First-principles data

r2SCAN+rVV10 gives Ge3Bi2Se3Te3 (R3m) a volume of the conventional unit cell (hexagonal axes) of 935.1 Å³ and a number of atoms in the cell of 33.

PET-OMat-S (machine-learned potential) predicts that AlS (aluminum monosulfide) (Pnnm) has a volume of the conventional unit cell of 189.6 Å³, a number of atoms in the cell of 8 and a volume per atom of 23.70 Å³.

HSE predicts that AuV5C2 (Immm) has a volume of the conventional unit cell of 184.2 Å³ and a number of atoms in the cell of 16.

GGA-PBEsol gives Cu2Ni3Ag (P-3m1) a volume of the conventional unit cell (Z = 2) of 140.3 Å³.

LDA gives PbFe (P6/mmm) a volume of the conventional unit cell (6 atoms) of 108.8 Å³.

PET-OMat-S (machine-learned potential) gives alpha-quartz silica a volume of the conventional unit cell (9 atoms) of 119.6 Å³.

GGA-PBEsol gives Ag3Ca3P2As (P-62m) a volume of the conventional unit cell (Z = 1) of 176.9 Å³ and a volume per atom of 19.66 Å³.

r²SCAN gives PdZr3C (Cmcm) a volume of the conventional unit cell of 354.4 Å³ and a number of atoms in the cell of 20.